Simulation summary

At the r2SCAN-L level, CaNb2Ir2 [I4/mmm] shows a conventional cell volume (10 atoms) of 208.0 Å³.

At the B3LYP level, B16 Ir1 O48 Rh15 [R-3] shows a conventional cell volume (hexagonal axes, Z = 3) of 2215 Å³.

According to MACE-MPA-0 (machine-learned potential), Cu1 O8 P2 Sr2 [C2/m] has a conventional cell volume of 384.6 Å³, a number of atoms in the cell of 26 and a volume per atom of 14.79 Å³.

At the r2SCAN+SOC level, Ge1 Mg1 Ta1 [P4/nmm] shows a conventional cell volume of 111.4 Å³, a number of atoms in the cell of 6 and a volume per atom of 18.57 Å³.

According to r2SCAN+rVV10, In1 S1 Sb1 Sn1 [R3m] has a conventional cell volume (hexagonal axes) of 361.6 Å³ and a number of formula units Z of 3.

At the DFT-r2SCAN level, Sn1 Zr2 [Pnma] shows a conventional cell volume of 268.1 Å³ and a number of formula units Z of 4.

At the PET-OMAD-S (machine-learned potential) level, In5AlN6 [R3] shows a conventional cell volume (hexagonal axes, 36 atoms) of 523.6 Å³.

At the r2SCAN+rVV10 level, C24H32N10NiO10 [P-1] shows a conventional cell volume (Z = 1) of 684.5 Å³.

According to DFT-PBE, Pt12ZnAl3 [P4/mmm] has a conventional cell volume (16 atoms) of 241.0 Å³ and a volume per atom of 15.07 Å³.

According to SCAN+rVV10, Ca1 Ga2 In2 Ti2 [Imm2] has a conventional cell volume (14 atoms) of 274.3 Å³.

According to DFT-PBEsol, Ca2 F6 Mg1 [I4/mmm] has a conventional cell volume (Z = 2) of 220.2 Å³ and a volume per atom of 12.23 Å³.

According to DFT-r2SCAN, Au1 In2 La6 [P-62m] has a conventional cell volume (Z = 1) of 294.8 Å³.

At the DFT-r2SCAN level, O8 Rb1 S2 Sc1 [P-3] shows a conventional cell volume of 182.4 Å³, a number of formula units Z of 1 and a volume per atom of 15.20 Å³.

According to r2SCAN+U, Ce1 F7 Fr3 [Cm] has a conventional cell volume (Z = 2) of 563.4 Å³.

At the DFT-PBEsol level, N4 Nb2 Ta1 Zr1 [P-6m2] shows a conventional cell volume (8 atoms) of 85.69 Å³.

At the vdW-DF-cx level, Al5 In1 P3 Sb3 [P3m1] shows a conventional cell volume (Z = 1) of 312.5 Å³.